DFT results

compound; space group; case; theory; remark; result
cubic LaPb3 (110)/tetragonal Ba2ZnN2 (001) junction; -; -; r²SCAN+rVV10; -; d_min (film–substrate) 2.25 angstrom
orthorhombic Mg5AgAu6; Immm; -; r²SCAN; -; "real part of the relative permittivity at 633 nm -26; ε″(633 nm) 15"
L12 LaPd3; -; La 3d core level, reference: fcc lanthanum, in space group 225; r²SCAN; -; "shift in binding energy 0.39 eV; initial-state contribution to the core-level shift -1.43 eV; BE shift due to core-hole screening 1.81 eV"
tetragonal Mg2SnGeP4; I-4; Sb atom occupying a Sn lattice site (SbSn); r²SCAN with HSE06 band edges; -; "number of singly occupied orbitals in the +1 charge state 0.00; number of singly occupied orbitals in the 0 charge state 1; number of singly occupied orbitals in the -1 charge state 0.00"
monoclinic LiCoSi2O6; C2/c; -; r²SCAN; -; "density 3.75 g cm⁻³; energy relative to the most stable decomposition products 57 meV per atom; cohesive energy 5.73 eV/atom"
tetragonal V3As2O9; P4bm; -; r²SCAN+U+rVV10 shifted to the HSE06 gap; -; "photon energy at which the direct absorption coefficient reaches 1 μm⁻¹ 3.99 eV; computed onset–gap separation (E_onset − E_gap) 0.28 eV; photon energy at which the direct absorption coefficient reaches 10 μm⁻¹ 4.51 eV; direct optical absorption coefficient α at λ = 589 nm 0.00 per μm; maximum theoretical PV efficiency for a 0.5-micrometer-thick absorber (direct absorption only) 0.0 %"
ScPd5Si; P4/mmm; -; r²SCAN; -; ρ × λ (worst axis) 30.3 ×10⁻¹⁶ Ω m²
4H-ZnS; P63mc; S antisite on the Zn site (SZn), site 2b at 1/3 2/3 0.25, in the growth that favours it most; r²SCAN with HSE06 band edges; -; "formation energy (charge +2, Fermi level at VBM) 1.56 eV; formation energy (charge +1, Fermi level at VBM) 1.72 eV; formation energy (charge 0, Fermi level at VBM) 2.39 eV; formation energy (charge -1, Fermi level at VBM) 4.35 eV; formation energy (charge -2, Fermi level at VBM) 6.69 eV"
orthorhombic BaAg4S3; Cmcm; -; r²SCAN; -; density 6.23 g cm⁻³
orthorhombic SrPbPCl; Pmm2; -; HISS; -; "threshold energy for strong absorption (10 per micrometer) 2.408 eV; reflectance R at λ = 589 nm 24.15 %; n at 589 nm 2.928; absorption index k at 589 nm 0.106; n at 193 nm 1.156; absorption index k at 193 nm 1.384"
Hf3VRu4; P4/mmm; -; r²SCAN; -; magnetic moment per atom 0.0 μ_B/atom
rhombohedral Sc4MgRhGa2; R-3m; -; r²SCAN; -; "electric field gradient Vzz at Mg -0.69 ×10²¹ V/m²; EFG asymmetry parameter η at the Mg site 0.00; abs(CQ) for Mg 3.31 MHz; highest zero-field quadrupole resonance frequency of the Mg nuclei 0.994 MHz; electric field gradient Vzz at Rh 7.78 ×10²¹ V/m²; EFG asymmetry parameter η at the Rh site 0.00"
Os (0001) coating on spinel-structured ZnGa2O4 (001); -; -; r²SCAN+rVV10 with HSE06 band edges; -; n-type Schottky barrier height 1.24 eV
P63/mmc Ti3AlC2(0001) on R-3m PdCoO2(01-15); -; -; r²SCAN+rVV10; -; "interfacial work of separation 4.90 J/m2; d_min (film–substrate) 1.90 angstrom; Φ(Ti3AlC2) − Φ(PdCoO2) -1.11 eV"
tetragonal Cu2MnSiSe4; I-42m; -0.8% biaxial strain in the (001) plane; PBEsol; -; wavenumber of the lowest-lying optical phonon at the Brillouin zone centre (negative if imaginary) 49.78 cm^-1
Sn2SbO6; P42/mnm; -; r²SCAN; -; "average QTAIM charge of Sn 2.53 e; average QTAIM charge of Sb 2.63 e; average QTAIM charge of O -1.28 e"
orthorhombic Ac4O3I4; Pmm2; -; the study of doping limits (r²SCAN+rVV10, against HSE06's band edges); -; n-type doping limit (E_CBM − EF) -0.41 eV
Yb2Ge2O7; Fd-3m; at 600 K; r²SCAN; -; "frequency ω at which the normalized cumulative κL of 100 nm grains reaches 50% 76 cm^-1; frequency ω at which the normalized cumulative κL of 100 nm grains reaches 90% 315 cm^-1"
amorphous SiO2-Na2O-K2O (23.3 mol% Na2O and 10 mol% K2O, balance SiO2); -; -; r²SCAN+rVV10; "a learned potential made the glass; the cells have voids"; "Born effective charge averaged over K atoms 1.16 e; Born effective charge averaged over Na atoms 1.04 e; Born effective charge averaged over O atoms -1.59 e; Born effective charge averaged over Si atoms 2.91 e"
cubic HfVCo4; F-43m; neutral vacancy on the Hf sublattice (v_Hf), 24-atom cell; r²SCAN; -; "DOS within ~0.4 eV of EF 0.989 states/eV per atom; spin polarisation of the electronic states near the Fermi level -23.17 %; largest local magnetic moment (spin contribution) 1.870 μB"
double perovskite Sr2CuOsO6; -; -; LDA; -; magnetic moment per atom 0.0 μ_B/atom
trigonal LiSrVF6; P312; -; r²SCAN+U; -; local magnetic moment on V 1.54 μB
cubic Mg4Co8Al3Si; Pm-3m; -; PBEsol; -; average volume per atom 12 Å3/atom
amorphous Al2O3; -; interstitial Ni, mean over sites; HSE06; "this method failed its lab check; a learned potential made the glass"; "E(+/2+) - E_VBM 2.62 eV; E_CBM - E(+/2+) 2.85 eV; E(0/+) - E_VBM 4.34 eV; E_CBM - E(0/+) 1.12 eV"